r2SCAN+rVV10 predicts that diamond cubic silicon in Fd-3m, No. 227 has a cell volume (8 atoms) of 160.3 Å³.
MACE-MPA-0 (machine-learned potential) predicts that tetragonal hafnium germanate in P4/nbm, No. 125 has a conventional cell volume of 124.8 Å³ and a number of atoms in the cell of 12.
PBEsol predicts that monoclinic BaAgF6 in C2/m, No. 12 has a cell volume V of 235.8 Å³ and a number of formula units Z of 2.
rVV10 gives triclinic C16H24Cl2N2O4 in P-1, No. 2 a volume of the unit cell (Z = 1) of 409.3 Å³.